Calculated properties

| Crystal | Space group | System | Functional | Median mean free path of heat-carrying phonons [nm] | Median group velocity of heat-carrying phonons [km s⁻¹] | Median lifetime of the phonons responsible for heat conduction [ps] |
|---|---|---|---|---|---|---|
| monoclinic NaSr2AlP3 | C2/m | calculated at 600 K | r²SCAN | 12 | 2.8 | 3.9 |
| RbV5S8 | Cm | at 600 K | r²SCAN | 18 | 2.9 | 5.6 |
| matlockite-type SrClF | P4/nmm | at 300 K | r²SCAN | 8.7 | 2.3 | 3.9 |
| orthorhombic CdBeTe2 | Pmc2_1 | calculated at 600 K | r2SCAN+rVV10 | 47 | 1.8 | 26 |
| hexagonal CoAuO2 | P6_3/mmc | calculated at 600 K | r2SCAN+U | 36 | 4.0 | 8.3 |
| monoclinic Ca2CrSbO6 | P2_1/m | calculated at 300 K | r2SCAN+U | 42 | 3.9 | 8.3 |
| La13Gd3O24 | C2 | at 300 K | r²SCAN | 93 | 2.6 | 25 |
| monoclinic VP4 | C2/c | calculated at 300 K | r²SCAN | 69 | 4.1 | 16 |
| orthorhombic Li5ReN4 | Pmmn | calculated at 300 K | r²SCAN | 55 | 3.1 | 16 |
| cubic Nd2Tc2O7 | Fd-3m | calculated at 600 K | r²SCAN | 23 | 3.3 | 4.9 |
| orthorhombic MnSnO4 | Cmmm | calculated at 300 K | r2SCAN+U | 68 | 4.1 | 16 |
| InRh5S8 | F-43m | at 600 K | r²SCAN | 12 | 2.4 | 3.8 |